First-principles data

| formula | symmetry | case | functional | remark | result |
|---|---|---|---|---|---|
| Pm-3m RuAl(110) on Fddd Sc2S3(001) | - | - | r²SCAN+rVV10 with HSE06 band edges | this method failed a lab check: a barrier's change between two metals on one substrate | n-type barrier height 0.21 eV; p-type barrier height 1.72 eV |
| HoErO₂(CN₂) | P3m1 | - | r²SCAN | - | me* 0.71 m_0 |
| Nb₂O₂(Se₂O₅)(SeO₃)₂ | Pc | excess electron self-trapped as a small polaron | r²SCAN | - | self-trapping energy EST 0.41 eV; level position below the CBM 1.24 eV; lattice deformation energy 0.83 eV; hopping barrier 0.24 eV |
| YTeCl | P4/nmm | - | PBEsol | - | orientationally averaged effective hole mass (harmonic average) 0.328 m_0; Hill-averaged shear modulus GH 35.27 GPa; isotropic Young's modulus in the Voigt–Reuss–Hill (VRH) scheme 90.55 GPa; c11 101.7 GPa; c12 61.73 GPa |
| Rb₂KCdBr₅ | I4/mcm | - | r²SCAN+rVV10 | - | ⟨V_Bader⟩(Rb) 27.1 Å³; ⟨V_Bader⟩(K) 25.0 Å³; ⟨V_Bader⟩(Cd) 20.3 Å³; ⟨V_Bader⟩(Br) 42.0 Å³ |
| Ba₂AuIn | P2₁/m | - | r²SCAN | - | ωp 1.39 eV; root-mean-square Fermi velocity 2.96 ×10⁵ m/s; figure of merit ρ0λ 86.9 ×10⁻¹⁶ Ω m²; minimum plasma frequency 0.77 eV; plasma frequency along the direction where it is highest 1.97 eV; ρλ product along the best axis 47.6 ×10⁻¹⁶ Ω m² |
| Zn₃Al | I4/mmm | - | HSE06 | - | lowest ω_opt(Γ) (< 0 if imaginary) 101.1 cm⁻¹ |
| Nb₂WMo₈(100) slab | C2/m | 7.8 Å thick | HSE06 | doubtful: it includes the strain energy of another functional's geometry | surface energy γ 3.4 J m⁻² |
| Ag4Br3Cl2 | C2/c | - | r²SCAN+rVV10 | - | cell volume per atom 24 A^3/atom |
| c-BN(100) deposited on orthorhombic PdS₂(001) | - | - | r²SCAN+rVV10 with HSE06 band edges | - | valence-band offset (BN minus PdS₂) -0.79 eV; conduction-band offset (BN minus PdS₂) 4.09 eV |
| AsTeCl | Pnma | - | r²SCAN+rVV10 | - | bulk modulus B0 26 GPa |
| CsFePO₄·6H₂O | P1 | - | r²SCAN+U shifted to the HSE06 gap | - | direct absorption edge (α = 1 μm⁻¹) 6.12 eV; calculated onset–gap separation (E_onset − E_gap) 2.28 eV; direct absorption edge (α = 10 μm⁻¹) 7.36 eV; direct contribution to the absorption coefficient at 589 nm 0.00 per μm; theoretical maximum power conversion efficiency of a 0.5 μm thick solar cell from direct absorption 0.0 % |
| NpGa₄ | Imma | - | r²SCAN | - | largest spin magnetic moment in an atom-centered sphere 3.65 μ_B |
| Sc₃SnS₆ | R3̄ | temperature: 300 K | r²SCAN | - | median mean free path of heat-carrying phonons 73 nm; median phonon group velocity (heat-carrying modes) 2.8 km/s; median relaxation time of heat-carrying phonons 19 ps |
| Zr2Pt5Si3 | Cmc21 | - | r²SCAN | - | Pt–Si nearest-neighbor distance 2.37 angstrom; Zr–Si nearest-neighbor distance 2.83 angstrom |
| RbK₂TeF | P4/mmm | - | r²SCAN+rVV10 | - | splitting of the top two valence bands 0.00 eV |
| TlPaBr₆ | R3̄ | - | r²SCAN+rVV10 | - | electric field gradient Vzz at Tl 1.75 ×10²¹ V/m²; Tl quadrupolar asymmetry parameter ηQ 0.00; electric field gradient Vzz at Pa 0.82 ×10²¹ V/m²; Pa quadrupolar asymmetry parameter ηQ 0.00; electric field gradient Vzz at Br 9.51 ×10²¹ V/m²; Br quadrupolar asymmetry parameter ηQ 0.45 |
| Ba3CdFe4(SO4)8 | P1 | - | r²SCAN+U | the magnetic order is undecided | highest magnetic moment on any atom 3.48 μ_B; net magnetization 0.14 T; min(E_non-FM) − EFM 0.0 meV per magnetic atom |
| Ca₄SbAsN | Cmcm | - | r²SCAN+rVV10 | - | density of states at the Fermi level with spin-orbit coupling 0.43 per eV per atom |
| calcium monophosphide (CaP) | P6̄2m | - | r²SCAN | - | lowest ω_opt(Γ) (< 0 if imaginary) 147.8 cm⁻¹; average κL at 300 K 8.391 W/m-K; κL perpendicular to c at 300 K 8.318 W/m-K; lattice contribution to the c-axis thermal conductivity at 300 K 8.535 W/m-K; mean κ_lat of the monoisotopic crystal at T = 300 K 8.553 W/m-K |
| BaCr(AsO4)2 | C2/m | - | r²SCAN+U | - | me* 3.40 m_0 |
| RuAl2 | Fddd | - | r²SCAN shifted to the HSE06 gap | - | calculated onset–gap separation (E_onset − E_gap) 1.15 eV; direct absorption edge (α = 10 μm⁻¹) 1.83 eV; direct contribution to the absorption coefficient at 589 nm 54 per μm; theoretical maximum power conversion efficiency of a 0.5 μm thick solar cell from direct absorption 5.8 % |
| Zn2SnPbW2O12 | P-3 | on the lattice of Zn2SnGeW2O12 | HSE06 | - | calculated bandgap 3.2 eV |
| Mg₂ZrPt | Cmcm | - | r²SCAN | - | density of states at the Fermi energy 0.56 per eV per atom |